Calculated properties

Task: estimate the r2SCAN+SOC result for trigonal titanium tantalum aluminum carbide (Ti<sub>3</sub>Ta<sub>3</sub>Al<sub>2</sub>C<sub>4</sub>) (P-3m1).
Answer: calculated energy band gap 0.00 eV